First-principles data

According to MACE-MPA-0 (machine-learned potential), CGe<sub>8</sub>Si in R3m, rhombohedral has an energy of formation of 0.26 eV per atom.
At the r2SCAN+rVV10 level, orthorhombic BeSiN<sub>2</sub> (010) with a fcc Rh (110) overlayer shows a shortest distance across of 2.04 Å and an interface dipole of -0.50 eV.